ordered Mg0.25Zn0.75S (space group No. 215), vacancy on the zinc sublattice (VZn), at the defect's most favorable μ limit | r2SCAN with HSE06 band edges (remark: further charges may be stable) | formation energy with Fermi level in mid gap 1.56 eV
Re3Fe gate on amorphous SiO2 | r2SCAN with HSE06 band edges (remark: a learned potential made the glass; doubtful) | hole barrier 4.871 eV
1T-tin disulfide, -1.6% (10-10) biaxial strain | HSE06+D3 | volume 23 Å³ per atom
Li4RhH4 (space group No. 87) | r²SCAN | resistivity rise at 300 K 0.49 % per K | resistivity at 77 K 1.4 μΩ cm | resistivity of 8nm wire along best of three axes at 300 K 21 μΩ cm | current weighted mean free path at 300 K 14 nm | Drude lifetime at 300 K 19 fs | electronic thermal conductivity by Wiedemann Franz at 300 K 47 W/(m K)
BaYSe2F (space group No. 123), -2% (001) biaxial strain | HISS | calculated band gap 2.7 eV
LaAgAs (space group No. 194) | r²SCAN | mean Bader charge (La) 1.52 e | mean Bader charge (Ag) -0.43 e | mean Bader charge (As) -1.09 e
Tl2TiO3 (space group No. 62), 300 K | r²SCAN | frequency below which heat is carried (50%) 33 cm-1 | frequency below which heat is carried (90%) 374 cm-1
CuAuGa (space group No. 131) | r²SCAN | states at the Fermi level per eV per atom of its element (Cu 3d) 0.10 | states at the Fermi level per eV per atom of its element (Au 5d) 0.079 | states at the Fermi level per eV per atom of its element (Ga 4s) 0.088 | states at the Fermi level per eV per atom of its element (Ga 4p) 0.40
CoIrPd (space group No. 59) | r²SCAN | sizes of spin moments (with spin-orbit coupling, Co) 2.05 μB | sizes of spin moments (with spin-orbit coupling, Pd) 0.23 μB | net spin moment (with spin-orbit coupling) 2.13 μB per formula unit
niobium pentoxide (space group No. 11) | r2SCAN+rVV10 | vibrational free energy (50 K) 72 meV/atom | vibrational free energy (100 K) 71 meV/atom | vibrational free energy (200 K) 62 meV/atom | vibrational free energy (298 K) 46 meV/atom | vibrational free energy (600 K) -37 meV/atom | vibrational free energy (1000 K) -202 meV/atom
trigonal SiO2(10-10) on an orthorhombic FeAs2(010) substrate | r2SCAN+rVV10 | shortest distance across 1.99 Å
TaNi7 (space group No. 225), ε_[110] = -3%, uniaxial | PBEsol+DMFT | largest lasting moment of a d shell in the paramagnet 0.346 μB | largest instantaneous moment of a d shell 1.055 μB | mass enhancement of the quasiparticles 1.739
Cd3Hg2ZnTe6 (space group No. 156), +1.6% (0001) biaxial strain | HSE06 | strain normal to the (0001) plane -1.071 %
In2GaAlP4 (space group No. 25) | PBEsol | lowest optical phonon at the zone centre (negative if imaginary) 57.62 cm⁻¹ | mean lattice thermal conductivity at 300 K 27.10 W/(m K) | mean lattice thermal conductivity at 300 K with a single isotope of each element 27.39 W/(m K)
Ni3PdO (space group Pm-3m) | HSE06 | calculated band gap 0.0 eV
RaS2 (space group C2/c) | PBEsol | static permittivity 10